Simulation summary

- monoclinic SrVP2O8 (C2/m, no. 12): DFT-PBEsol frequency of the lowest Γ-point optical mode (negative values denote imaginary frequencies) 27.92 1/cm
- tetragonal ScZrZnCd (I4/mmm, no. 139): DFT-PBEsol frequency of the lowest Γ-point optical mode (negative values denote imaginary frequencies) 82.61 1/cm
- orthorhombic ordered CrIn0.5Ga0.5O4 (Imm2, no. 44), using the Mo2InGaO8 cell parameters: SevenNet-l3i5 (machine-learned potential) frequency of the lowest Γ-point optical mode (negative values denote imaginary frequencies) -178.3 1/cm
- hexagonal Sr2NiCuSb2 (P-6m2, no. 187), (0001) in-plane biaxial strain of +1.2%: DFT-HSE06 frequency of the lowest Γ-point optical mode (negative values denote imaginary frequencies) 60.78 1/cm
- tetragonal ScNb2Si (P4/mmm, no. 123), using the ScNb2Al cell parameters: BEEF-vdW frequency of the lowest Γ-point optical mode (negative values denote imaginary frequencies) 126.0 1/cm
- Pb3MgSe2Te2 (R3m): GFN1-xTB (tight binding) frequency of the lowest Γ-point optical mode (negative values denote imaginary frequencies) 48.07 1/cm
- tetragonal AlPSe4 (I-4, no. 82): DFT-PBEsol frequency of the lowest Γ-point optical mode (negative values denote imaginary frequencies) 55.51 1/cm, orientationally averaged electronic relative permittivity ε_r,∞ 7.310, polarization-averaged long-wavelength refractive index 2.704
- CsK2AsO4 (I-42m), at 10 GPa: DFT-PBEsol frequency of the lowest Γ-point optical mode (negative values denote imaginary frequencies) 39.96 1/cm, orientationally averaged electronic relative permittivity ε_r,∞ 2.986, polarization-averaged long-wavelength refractive index 1.728, n_e − n_o -0.008
- trigonal Sn4TiS4Se6 (P3m1, no. 156), (0001) in-plane biaxial strain of +0.75%: r2SCAN+D3(BJ) frequency of the lowest Γ-point optical mode (negative values denote imaginary frequencies) 13.15 1/cm
- tetragonal Ir4NiAu (P4/mmm, no. 123): DFT-r2SCAN frequency of the lowest Γ-point optical mode (negative values denote imaginary frequencies) 57.59 1/cm
- rhombohedral LuScB2O6 (R-3, no. 148), uniaxially strained by -1% along [0001]: DFT-HSE06 frequency of the lowest Γ-point optical mode (negative values denote imaginary frequencies) 138.1 1/cm
- c-BAs, uniaxially strained by +3% along [001], zero transverse strain: PET-MAD-S 1.6 (machine-learned potential) frequency of the lowest Γ-point optical mode (negative values denote imaginary frequencies) 653.3 1/cm
- tetragonal SrCu2Te2 (I4/mmm, no. 139), uniaxially strained by +1.2% along [100]: DFT-PBEsol frequency of the lowest Γ-point optical mode (negative values denote imaginary frequencies) 29.62 1/cm
- monoclinic ordered CaIn1.5Ga0.5Te4 (Pm, no. 6), (010) in-plane biaxial strain of +2.4%: DFT-r2SCAN frequency of the lowest Γ-point optical mode (negative values denote imaginary frequencies) 18.50 1/cm
- rhombohedral Pb3ZnS2Se2 (R3m, no. 160): PET-OMat-S (machine-learned potential) frequency of the lowest Γ-point optical mode (negative values denote imaginary frequencies) -35.15 1/cm
- trigonal PtTe2 (P-3m1, no. 164), (0001) in-plane biaxial strain of -2.4%: rev-vdW-DF2 frequency of the lowest Γ-point optical mode (negative values denote imaginary frequencies) 112.1 1/cm